Simulation summary

[GGA-PBEsol] Zr4Si2CN (P-3m1, #164), -0.75% (0001) biaxial strain: lowest optical phonon at the zone centre (negative if imaginary) = 86.96 cm⁻¹
[r2SCAN+rVV10] Ca(H2PO4)2·H2O (P-1, #2): rms displacement at 298 K (P, a) = 0.098 Å, rms displacement at 298 K (P, b) = 0.103 Å, rms displacement at 298 K (P, c) = 0.098 Å, rms displacement at 298 K (O, a) = 0.129 Å, rms displacement at 298 K (O, b) = 0.132 Å, rms displacement at 298 K (O, c) = 0.130 Å
[r2SCAN meta-GGA] Na2ZnH4 (Pnma): electrons per atom (filled shells, Zn 3d) = 10, band centre from the valence band top (filled shells, Zn 3d) = -5.32 eV, electrons per atom (filled shells, H 1s) = 1.6, band centre from the valence band top (filled shells, H 1s) = -1.88 eV
[HSE06 hybrid DFT] MgMoO4·H2O (P-1, #2): calculated band gap = 5.7 eV
[r2SCAN+rVV10] Y5As4Te (C2/m, #12): interband ε2 (0.5 eV) = 2.3, interband ε2 (0.75 eV) = 0.71, interband ε2 (1 eV) = 0.32, interband ε2 (1.25 eV) = 0.32, interband ε2 (1.5 eV) = 1.0, interband ε2 (2 eV) = 6.0
[HSE06 hybrid DFT] 2H-molybdenum disulfide (P63/mmc, #194), Ru-for-Mo substitution: zero phonon line (electron capture at charge +1) = 1.09 eV, relaxation energy (electron capture at charge +1) = 0.19 eV, mean phonon energy (electron capture at charge +1) = 23 meV, lower bound on the Huang Rhys factor (electron capture at charge +1) = 8.0, classical barrier to nonradiative capture (electron capture at charge +1) = 1.08 eV, emission peak if radiative (electron capture at charge +1) = 0.90 eV
[r2SCAN+rVV10] Y2GeTe4 (C2/m, #12): bulk modulus = 38 GPa
[r2SCAN+rVV10] Tl2ReCl4F2 (C2/m): hole mass (along a) = 3.3 m_e, hole mass (along b) = 7.8 m_e, hole mass (normal to the ab plane) = 30 m_e
[r2SCAN meta-GGA] Ti6Sn2As (P-62m, #189): plasma energy (a) = 1.4 eV, plasma energy (c) = 3.1 eV
[r2SCAN meta-GGA] YCoC (P42/mmc, #131), (110) surface plane: work function = 3.3 eV
[r2SCAN + spin-orbit coupling] K2NiF4-type cesium tetrachlorocadmate: valence spin splitting = 0.00 meV, valence spin splitting coefficient α = 0.00 eV Å, conduction spin splitting = 0.00 meV, conduction spin splitting coefficient α = 0.00 eV Å
[r2SCAN meta-GGA] BaMgF4 (Cmc21): strongest Raman line = 95 cm-1, strongest Raman line percent of area = 13, strongest Raman line efficiency = 3.1 ×10⁻⁹ per cm per sr, total Raman efficiency = 24 ×10⁻⁹ per cm per sr, mean electronic permittivity = 2.23